Calculated properties

According to PBEsol with ACBN0's U's, rock-salt AgF (space group Fm-3m) has a site-averaged ACBN0 Hubbard correction U for the p manifold of the anion with the highest electronegativity of 3.8 eV.